Calculated properties

Within r2SCAN, hexagonal CsCdP (P-6m2) is found to have a cell volume V of 98.31 Å³, a number of atoms in the cell of 3 and a volume per atom of 32.77 Å³.
monoclinic KCN5O3 (P2/c) was studied in r2SCAN, where its unit cell volume equals 527.2 Å³ and its number of atoms in the cell equals 40.
Within PET-OMat-S (machine-learned potential), orthorhombic Rh3NiAl6 (Amm2) is found to have a unit cell volume (Z = 2) of 275.1 Å³ and a volume per atom of 13.75 Å³.
hexagonal Al3V3As8 (P-6) was studied in PET-OMat-S (machine-learned potential), where its unit cell volume equals 346.5 Å³, its number of atoms in the cell equals 14 and its volume per atom equals 24.75 Å³.
tetragonal YW2Si2C (P4/mmm) was studied in PBEsol, where its volume of the conventional unit cell equals 92.10 Å³, its number of formula units Z equals 1 and its volume per atom equals 15.35 Å³.
BeZnS2 (Cm) was studied in PET-OMat-S (machine-learned potential), where its cell volume (Z = 4) equals 274.3 Å³.
Within GFN1-xTB (tight binding), orthorhombic carbon (Cmcm) is found to have a unit-cell volume of 144.5 Å³, a number of atoms in the cell of 24 and a volume per atom of 6.023 Å³.
Within r2SCAN, orthorhombic VNi6Rh (Cmmm) is found to have a conventional cell volume of 178.7 Å³ and a number of formula units Z of 2.
Within PET-MAD-S 1.6 (machine-learned potential), triclinic ZnHgIn2F10 (P-1) is found to have a unit cell volume of 199.1 Å³, a number of formula units Z of 1 and a volume per atom of 14.22 Å³.
cubic MgSn (Pm-3m) was studied in vdW-DF3-opt2, where its unit cell volume (Z = 1) equals 48.01 Å³ and its volume per atom equals 24.01 Å³.
hexagonal chromium phosphide (P6_3/mmc) was studied in PET-OMat-S (machine-learned potential), where its unit cell volume equals 49.15 Å³ and its number of formula units Z equals 2.
Within PBEsol, hexagonal NdAuCd (P6_3/mmc) is found to have a cell volume V of 135.3 Å³ and a number of atoms in the cell of 6.
Within LDA, cubic MgHg3Te4 (P-43m) is found to have a unit cell volume of 270.0 Å³ and a number of formula units Z of 1.
orthorhombic RbLa2CuSe3S (Cmcm) was studied in r2SCAN+rVV10, where its unit-cell volume equals 904.6 Å³ and its number of atoms in the cell equals 32.
monoclinic Zr2Hf2S7Se (Cm) was studied in PBEsol, where its conventional cell volume (24 atoms) equals 548.2 Å³.
monoclinic Ag3AsCl6 (C2/m) was studied in r2SCAN, where its unit cell volume (Z = 4) equals 1008 Å³ and its volume per atom equals 25.21 Å³.
monoclinic InAl4AsPSb3 (Cm) was studied in r2SCAN, where its unit cell volume equals 539.7 Å³ and its number of formula units Z equals 2.
Within r2SCAN, TaNb7O20 (Immm) is found to have a unit cell volume of 1590 Å³ and a number of formula units Z of 4.
Within PET-OMat-S (machine-learned potential), Al4GaNPAs3 (Cm) is found to have a volume of the unit cell of 400.1 Å³ and a number of atoms in the cell of 20.
Within HSE06, rhombohedral Y3ONS2 (R3m) is found to have a cell volume (hexagonal axes, 21 atoms) of 396.3 Å³.
Within revTPSS, cubic Hf4BN3 (Pm-3m) is found to have a unit-cell volume (8 atoms) of 95.75 Å³.
Ca2Au4CdSn (Amm2) was studied in r2SCAN, where its cell volume V equals 358.2 Å³, its number of atoms in the cell equals 16 and its volume per atom equals 22.39 Å³.
monoclinic Pt6CoNiGe4Si4 (Cm) was studied in PET-OMat-S (machine-learned potential), where its volume of the conventional unit cell (32 atoms) equals 487.0 Å³ and its volume per atom equals 15.22 Å³.
monoclinic K3NaSiCN4 (Cm) was studied in r2SCAN, where its conventional cell volume equals 378.1 Å³ and its number of formula units Z equals 2.
Within r2SCAN, ScCr6IrTe12 (P-31m) is found to have a unit cell volume of 513.0 Å³ and a number of formula units Z of 1.
hexagonal CaRh3InGe (P-6m2) was studied in LDA, where its unit-cell volume (6 atoms) equals 106.7 Å³ and its volume per atom equals 17.79 Å³.
tetragonal CeCmO4 (I4_1/amd) was studied in r2SCAN, where its unit cell volume (24 atoms) equals 317.5 Å³.
monoclinic zirconium disulfide (P2_1/c) was studied in PBEsol, where its cell volume V equals 237.5 Å³, its number of atoms in the cell equals 12 and its volume per atom equals 19.79 Å³.
Within BEEF-vdW, orthorhombic Al4Sb3Se (Cmmm) is found to have a volume of the unit cell of 372.1 Å³ and a number of formula units Z of 2.
L21 Ni2TaAl was studied in rev-vdW-DF2, where its unit cell volume equals 211.0 Å³ and its number of formula units Z equals 4.
rhombohedral Zn5Se2Te3 (R3m) was studied in AM05, where its cell volume (hexagonal axes) equals 799.8 Å³ and its number of formula units Z equals 3.
Within PBEsol, tetragonal PdAuIn4 (P4/mmm) is found to have a unit cell volume of 133.8 Å³ and a number of atoms in the cell of 6.